{"formula": "Ga8S8TeSe3", "sg": "Pmm2", "xc": "PBEsol+D3(BJ)", "remark": "doubtful: it includes the strain energy of another functional's geometry", "alloy formation enthalpy from the I41md parent compounds Ga2S2Te and Ga2S2Se [meV atom⁻¹]": 1.937}